Simulation summary

* In6Ga4As3P5Sb2 [Cm]: GGA-PBEsol formation energy -0.2 eV/atom
* Zn1.8Mg0.2PN3 [#36], configurationally random alloy: r²SCAN formation energy -0.6 eV/atom
* LaOBr [#129]: r²SCAN formation energy -3.3 eV/atom
* CuZn2MnInO5 [R3m]: r2SCAN+U formation energy -1.6 eV/atom
* Pd5Pt2Al [Pbam]: r²SCAN formation energy -0.4 eV/atom
* Ni15ZnGe4 [P4/mmm]: r²SCAN formation energy -0.2 eV/atom
* B3 BeTe: r²SCAN formation energy -0.5 eV/atom
* Sc2Pt2Al [#71]: r²SCAN formation energy -1.2 eV/atom
* La4PrN5 [#71]: r²SCAN formation energy -1.5 eV/atom
* Ta3Ga2 [#127]: r²SCAN formation energy -0.4 eV/atom
* Sc2O2IBr [#12]: LDA (remark: doubtful: it includes the strain energy of another functional's geometry) formation energy -3.0 eV/atom
* Ca3Cu2Ge3 [Cmcm]: r²SCAN formation energy -0.6 eV/atom
* Mg2NiCu3 [#166]: r²SCAN formation energy -0.1 eV/atom
* KLuAgTe3 [#11]: r2SCAN+rVV10 formation energy -1.0 eV/atom
* Nb10Ga6N [#162]: r²SCAN formation energy -0.6 eV/atom
* Y4RuCu [#15]: r²SCAN formation energy -0.2 eV/atom
* WSeTe [#6]: optB88-vdW formation energy -0.3 eV/atom
* TiCoPtCu [#47]: r²SCAN formation energy -0.4 eV/atom
* Sr2CoAsN [#123]: r²SCAN formation energy -0.8 eV/atom
* FeAl [Pnma]: RPA@PBEsol (remark: doubtful: it includes the strain energy of another functional's geometry) formation energy -0.2 eV/atom; vs measured: FeAl (B2, Pm-3m): formation enthalpy = -50 kJ/mol
* Zr3Al [Pmmn]: GGA-PBEsol formation energy -0.3 eV/atom
* BaAs2Se4 [#9]: r2SCAN+rVV10 formation energy -0.8 eV/atom
* Au4In3Sn3Sb2 [#160]: MACE-MPA-0 (machine-learned potential) formation energy -0.1 eV/atom
* Lu2Pt2O7 [Fd-3m]: r2SCANh formation energy -2.2 eV/atom